Computed values

r2SCAN gives Na2Cd15Si8O32 (space group P-1) a net moment per formula unit of 0.00 μB.

r2SCAN gives NaCa3PtO6 (space group R-3c) a magnetic moment of 1.00 μB per formula unit.

r2SCAN predicts that Ni4Sn3P9 (space group R3, No. 146) has a total spin moment of 0.00 μB per formula unit.

r²SCAN+rVV10 predicts that Na2CdSnS4 (space group I-4, No. 82) has a magnetic moment of 0.00 μB/formula unit.

PBE0 gives BeCO3 (space group Ama2, No. 40) a net magnetic moment of 0.00 μB per formula unit.

r2SCAN predicts that Ti2MnCo3 (space group P6_3/mmc, No. 194) has a net magnetic moment of 4.19 μB per formula unit.

BEEF-vdW gives Fe4CoPt3 (space group P4/mmm, No. 123) a magnetic moment per formula unit of 14.10 μB.

r2SCAN predicts that NdMnSbO (space group P4/nmm, No. 129) (remark: 4f moments left out) has a magnetic moment of 0.00 μB per formula unit.

r²SCAN+SOC predicts that USSe (space group Pnma, No. 62) has a net moment of 1.91 μB/formula unit.

HSEsol gives Zr2VW (space group R-3m) a total magnetic moment of 0.00 μB/formula unit.

r2SCAN gives Cu2GeTe2Se (space group Cmc2_1, No. 36) a magnetic moment per formula unit of 0.00 μB.

r2SCAN gives L11 PdPt (remark: the magnetic order is undecided) a magnetic moment of 0.4 μB per formula unit.

r²SCAN+rVV10 predicts that Co2PF (space group R3m, No. 160) (remark: another spin order may be lower) has a net moment per formula unit of 2.65 μB.

r²SCAN+rVV10 gives Sr2Bi4Ti5O18 (space group Aea2) a total magnetic moment per formula unit of 0.00 μB.

r²SCAN+D3(BJ) gives GdN (space group Fm-3m) a total magnetic moment of 7.00 μB/formula unit.

PBEsol gives MnVO4 (space group Pmc2_1, No. 26) (remark: another spin order may be lower) a net moment of 3.82 μB/formula unit.